First-principles data

chalcopyrite MgSiSb₂ by HSEsol => volume of the conventional unit cell 470.6 Å³, number of atoms in the cell 16